DFT results

Q: What does DFT-r2SCAN give for Li$_{2}$BaMg$_{2}$Si$_{2}$ (R$\bar{3}$m, rhombohedral)?
A: The field gradient Vzz (Li) is 0.27 ×10²¹ V/m², the field gradient's asymmetry (Li) is 0.00, the quadrupole coupling size (Li) is 0.262 MHz, the highest NQR line (Li) is 0.131 MHz, the field gradient Vzz (Ba) is -6.44 ×10²¹ V/m² and the field gradient's asymmetry (Ba) is 0.00.

Q: What does DFT-r2SCAN give for RbCuF$_{4}$ (P2$_{1}$/c, monoclinic)?
A: The field gradient Vzz (Rb) is -2.04 ×10²¹ V/m², the field gradient's asymmetry (Rb) is 0.60, the quadrupole coupling size (Rb) is 6.58 MHz, the highest NQR line (Rb) is 3.48 MHz, the field gradient Vzz (Cu) is -23.3 ×10²¹ V/m² and the field gradient's asymmetry (Cu) is 0.02.

Task: estimate the DFT-r2SCAN result for Cu2AuInS4 (I-42m).
Answer: field gradient Vzz (Cu) -0.77 ×10²¹ V/m², field gradient's asymmetry (Cu) 0.00, quadrupole coupling size (Cu) 4.11 MHz, highest NQR line (Cu) 2.05 MHz, field gradient Vzz (In) -4.78 ×10²¹ V/m² and field gradient's asymmetry (In) 0.00

Task: estimate the DFT-r2SCAN result for Y$_{2}$RhIn$_{8}$ (P4/mmm, tetragonal).
Answer: field gradient Vzz (Y) -0.31 ×10²¹ V/m² and field gradient's asymmetry (Y) 0.00

Q: What does r²SCAN+U give for MnV(PO$_{4}$)$_{2}$F$_{2}$ (P$\bar{1}$, triclinic)?
A: The field gradient Vzz (Mn) is -0.57 ×10²¹ V/m², the field gradient's asymmetry (Mn) is 0.32, the quadrupole coupling size (Mn) is 4.51 MHz, the highest NQR line (Mn) is 1.33 MHz, the field gradient Vzz (V) is 3.12 ×10²¹ V/m² and the field gradient's asymmetry (V) is 0.42.

Q: What does DFT-r2SCAN give for LuSnSbO$_{6}$ (P312, trigonal)?
A: The field gradient Vzz (Lu) is -1.61 ×10²¹ V/m², the field gradient's asymmetry (Lu) is 0.00, the quadrupole coupling size (Lu) is 136 MHz, the highest NQR line (Lu) is 29.1 MHz, the field gradient Vzz (Sn) is 5.91 ×10²¹ V/m² and the field gradient's asymmetry (Sn) is 0.00.

Task: estimate the DFT-r2SCAN result for Mg$_{6}$RhCu$_{2}$ (P$\bar{3}$m1, trigonal).
Answer: field gradient Vzz (Cu) -0.39 ×10²¹ V/m², field gradient's asymmetry (Cu) 0.00, quadrupole coupling size (Cu) 2.08 MHz and highest NQR line (Cu) 1.04 MHz

Q: What does DFT-r2SCAN give for ZrRhAu (I4mm, tetragonal)?
A: The field gradient Vzz (Zr) is 1.98 ×10²¹ V/m², the field gradient's asymmetry (Zr) is 0.00, the quadrupole coupling size (Zr) is 8.43 MHz, the highest NQR line (Zr) is 2.53 MHz, the field gradient Vzz (Rh) is -14.5 ×10²¹ V/m² and the field gradient's asymmetry (Rh) is 0.00.